DFT results

Formula	Symmetry	Functional	ΔHf [eV per atom]	observed
Cs6BaO4	P63mc	r²SCAN+rVV10	-1.48	-
tetragonal Cl5 F1 Tl2 V1	I4mm, No. 107	r²SCAN+U+rVV10	-1.51	-
orthorhombic Al2 As4 In3 N1	Imm2, No. 44	SevenNet-l3i5 (machine-learned potential)	-0.31	-
monoclinic Cs1 I4 Tl1	P21/c, No. 14	r²SCAN+rVV10	-0.85	-
cubic Rb2LiCmI6	Fm-3m, No. 225	r²SCAN+rVV10	-1.55	-
C15 CaAl2	-	DFT-HSE06	-0.33	formation enthalpy -100 kJ/mol, or -0.346 eV/atom
rhombohedral Au1 Sb1 Sn2	R3m, No. 160	r²SCAN+rVV10	0.05	-
tetragonal C1 La1 Sn1 Ti2	P4/mmm, No. 123	PET-OMat-S (machine-learned potential)	-0.29	-
hexagonal Ag1 Co1 Zn6	P-6m2, No. 187	DFT-r2SCAN	0.00	-
tetragonal Pd2 Pt1 Zn1	P4/mmm, No. 123	DFT-r2SCAN	-0.34	-
triclinic Br8 Hg2 K1 Rh1	P-1, No. 2	r²SCAN+rVV10	-0.76	-
cubic Al12 Fe1	Im-3, No. 204	DFT-r2SCAN	-0.05	-